Computed values

| Compound | Symmetry | Case | Functional | Longitudinal elastic stiffness given to AMSET [GPa] |
|---|---|---|---|---|
| ZnIn2Te4 | I-4 | temperature: 300, bands: hse06, carriers: electrons, doping: 19 | strained cells' stresses (r2SCAN+rVV10) | 55 |
| orthorhombic Ge2SbP3 | Pnma | temperature: 300, bands: hse06, carriers: holes, doping: 19 | strained cells' stresses (r2SCAN+rVV10) | 49 |
| tetragonal Cu2PdWTe4 | P-42m | temperature: 300, bands: hse06, carriers: electrons, doping: 19 | strained cells' stresses (r2SCAN) | 67 |